Simulation summary

TiPdB (Cmcm) / r2SCAN / density: 7.68 g/cm³ / energy above competing phases: 75 meV/atom / cohesive energy: 5.80 eV/atom / states at Fermi level: 0.46 per eV per atom
Mg<sub>2</sub>P<sub>2</sub>Se<sub>6</sub> (#14) / r2SCAN+rVV10 / density: 4.26 g/cm³ / cohesive energy: 3.32 eV/atom
IrTeCl (P3m1) / r2SCAN / density: 7.75 g/cm³ / energy above competing phases: 41 meV/atom / cohesive energy: 4.02 eV/atom
TiLuSiH (#129) / r2SCAN / density: 7.07 g/cm³ / energy above competing phases: 60 meV/atom / cohesive energy: 4.74 eV/atom / states at Fermi level: 0.29 per eV per atom
Sn<sub>2</sub>RuZr<sub>5</sub> (#140) / r2SCAN / density: 7.52 g/cm³ / energy above competing phases: 70 meV/atom / cohesive energy: 5.69 eV/atom / states at Fermi level: 0.82 per eV per atom
aluminum arsenide (AlAs), +0.5% uniaxial strain along [001] / PBEsol / density: 3.688 g/cm³ / mean distance to the nearest neighbour: 2.461 Å / shortest distance from Al to its first shell of neighbours: 2.461 Å / longest distance from Al to its first shell of neighbours: 2.461 Å / mean transverse strain: -0.165 % [experimental value: unstrained AlAs (zincblende, F-43m): density 3.76 g/cm³]
SrAuAl3 (I4mm) / r2SCAN / density: 5.67 g/cm³ / cohesive energy: 3.74 eV/atom / states at Fermi level: 0.35 per eV per atom
CuSrSi (#194) / r2SCAN / density: 4.39 g/cm³ / cohesive energy: 3.84 eV/atom / states at Fermi level: 0.63 per eV per atom
MoW<sub>2</sub>Te<sub>2</sub>Se<sub>4</sub> (#38) / r2SCAN+D4 / density: 7.59 g/cm³ / energy above competing phases: 52 meV/atom
Be<sub>3</sub>Ru (#139) / r2SCAN / density: 5.63 g/cm³ / energy above competing phases: 64 meV/atom / cohesive energy: 4.76 eV/atom / states at Fermi level: 0.22 per eV per atom
SnOS (#198) / PBEsol / density: 5.892 g/cm³ / mean distance to the nearest neighbour: 2.296 Å / lattice constant a: 5.729 Å / mean distance from the Sn site to its 3 nearest neighbours: 2.116 Å [experimental value: SnOS (phase not stated): density 5.31 g/cm³ (experimental, not X-ray)]
SnZnCa (#186) / r2SCAN+rVV10 / density: 5.34 g/cm³ / cohesive energy: 3.06 eV/atom / states at Fermi level: 0.087 per eV per atom
NbTa<sub>2</sub>S<sub>6</sub> (#162) / r2SCAN+rVV10 / density: 6.13 g/cm³ / energy above competing phases: 28 meV/atom / cohesive energy: 5.85 eV/atom / states at Fermi level: 0.56 per eV per atom
Ta<sub>2</sub>Hg<sub>3</sub>O<sub>2</sub>F<sub>8</sub> (#2) / r2SCAN+rVV10 / density: 7.83 g/cm³ / cohesive energy: 4.76 eV/atom
HgAg<sub>3</sub>KS<sub>3</sub> (#188) / r2SCAN+rVV10 / density: 5.77 g/cm³ / energy above competing phases: 53 meV/atom / cohesive energy: 2.94 eV/atom
thallium(I) iodide (TlI) (#109) / r2SCAN+rVV10 / density: 6.63 g/cm³ / energy above competing phases: 49 meV/atom / cohesive energy: 2.58 eV/atom [experimental value: TlI (Cmcm): cohesive energy 425 kJ/mol, or 2.2 eV per atom (heats of formation); TlI (phase not stated): density 7.1 g/cm³ (one of two forms listed, form not named)]